{"formula": "NpOs₂", "sg": "Fd3̄m", "xc": "r2SCAN meta-GGA", "saturation magnetisation μ_0M_s [T]": 0.67, "Fermi-level spin polarization [%]": 41, "measured": "saturation moment per atom = 0.13 μB (0 K)"}
{"formula": "Ba₃Nb₆Si₄O₂₆", "sg": "P6̄2m", "case": "hole-type charge carriers", "xc": "HSE06 with spin–orbit coupling", "remark": "The holes are so heavy that they may hop rather than move in bands, which the calculation assumes", "thermoelectric power at 300 K and a carrier density of 1e+18 cm⁻³ [μV/K]": 786, "thermoelectric power at 300 K and a carrier density of 1e+19 cm⁻³ [μV/K]": 588, "thermoelectric power at 300 K and a carrier density of 1e+20 cm⁻³ [μV/K]": 389, "thermoelectric power at 300 K and a carrier density of 1e+21 cm⁻³ [μV/K]": 188}
{"formula": "iron disilicide", "sg": "Cmce", "case": "silicon-site vacancy (V_Si), 16g (0.13, 0.23, 0.45)", "xc": "r2SCAN with HSE06 band edges", "remark": "further charges may be stable", "no. of unpaired electrons for defect charge 0": 0.00, "no. of unpaired electrons for defect charge -1": 1, "no. of unpaired electrons for defect charge -2": 2, "no. of unpaired electrons for defect charge -3": 1, "no. of unpaired electrons for defect charge -4": 0.00}
{"formula": "Tl₂Y₂PaS₆", "sg": "C2/m", "xc": "r2SCAN+rVV10", "electric field gradient (EFG) Vzz at thallium nuclei [×10²¹ V/m²]": -7.14, "quadrupole asymmetry parameter for thallium": 0.08, "electric field gradient (EFG) Vzz at yttrium nuclei [×10²¹ V/m²]": 2.49, "quadrupole asymmetry parameter for yttrium": 0.20}